{"formula": "YCoSi (yttrium cobalt silicide)", "sg": "P4/nmm", "xc": "PBEsol+DMFT", "highest long-lived on-site d-electron moment in the paramagnetic (PM) phase [μ_B]": 0.208, "maximum short-time (τ = 0) d-shell moment [μ_B]": 1.395, "quasiparticle mass renormalization": 1.148}
{"formula": "ZrNbFe intermetallic", "sg": "Pmmn", "case": "2:2 superlattice", "xc": "PBEsol+DMFT", "highest long-lived on-site d-electron moment in the paramagnetic (PM) phase [μ_B]": 0.656, "maximum short-time (τ = 0) d-shell moment [μ_B]": 1.835, "quasiparticle mass renormalization": 1.666}
{"formula": "Fe₁₀Ga₅Sn intermetallic", "sg": "Immm", "xc": "PBEsol+DMFT", "highest long-lived on-site d-electron moment in the paramagnetic (PM) phase [μ_B]": 1.841, "maximum short-time (τ = 0) d-shell moment [μ_B]": 2.352}
{"formula": "MnCo3Ga4", "sg": "P4/mmm", "case": "+3% uniaxial strain along [001]", "xc": "PBEsol+DMFT", "highest long-lived on-site d-electron moment in the paramagnetic (PM) phase [μ_B]": 2.726, "maximum short-time (τ = 0) d-shell moment [μ_B]": 3.100}
{"formula": "SrCrO₂ (strontium chromium oxide)", "sg": "P4/mmm", "xc": "PBEsol+DMFT", "remark": "not the ground state", "highest long-lived on-site d-electron moment in the paramagnetic (PM) phase [μ_B]": 3.771, "maximum short-time (τ = 0) d-shell moment [μ_B]": 3.853}
{"formula": "B20 MnSi", "case": "biaxially strained by -0.5% in the (110) plane", "xc": "PBEsol+DMFT", "highest long-lived on-site d-electron moment in the paramagnetic (PM) phase [μ_B]": 0.650, "maximum short-time (τ = 0) d-shell moment [μ_B]": 1.948, "quasiparticle mass renormalization": 1.801}
{"formula": "MnNiSSe", "sg": "Pmm2", "xc": "PBEsol+DMFT", "highest long-lived on-site d-electron moment in the paramagnetic (PM) phase [μ_B]": 1.407, "maximum short-time (τ = 0) d-shell moment [μ_B]": 2.487, "quasiparticle mass renormalization": 2.159}
{"formula": "WPt₂Co intermetallic", "sg": "Cmcm", "case": "under 2 GPa pressure", "xc": "PBEsol+DMFT", "highest long-lived on-site d-electron moment in the paramagnetic (PM) phase [μ_B]": 0.393, "maximum short-time (τ = 0) d-shell moment [μ_B]": 1.500, "quasiparticle mass renormalization": 1.364}